ReNiY2O6 [P21/c, #14] by DFT-r2SCAN → largest atomic moment 1.56 μB, magnetisation 0.10 T, lead of parallel spins over the best other order -107 meV per magnetic atom
CrLiSe2 [I41/amd, #141] by r2SCAN+rVV10 → largest atomic moment 2.94 μB, magnetisation 0.48 T, size of the spin polarisation at Fermi level 99 %, lead of parallel spins over the best other order 5 meV per magnetic atom